First-principles data

Crystal & Space group & Case & Method & Phonon-limited resistivity at 300 K along the most conductive direction (r2SCAN, with any spin-orbit correction) [μΩ cm] & Resistivity anisotropy ρ$_{max}$/ρ$_{min}$ (r2SCAN, with any spin-orbit correction) & Phonon-limited resistivity at 77 K from the Ziman formula (r2SCAN, including any spin-orbit correction) [μΩ cm] & Phonon-limited TCR at 300 K (r2SCAN, including any SOC correction) [% per K] & Electron transport relaxation time τ$_{tr}$ at 300 K (Drude model, r2SCAN, incl. any SOC correction) [fs] & Drude plasma energy at the r2SCAN level, with any correction for the spin-orbit interaction [eV] \\
\hline
orthorhombic Y$_{3}$RuO & Pnma & spin-orbit: if heavy & DFT (r2SCAN) & 83.59 & 1.41 & 18.02 & 0.357 & 15.6 & 1.75 \\